formula & symmetry & functional & Fröhlich α for holes & electron Fröhlich coupling constant \\
\hline
orthorhombic MgSO4 & #63 & r2SCAN & 5.2 & 2.4 \\
olivine-type Mg2SiSe4 & - & r2SCAN & 1.5 & 1.1 \\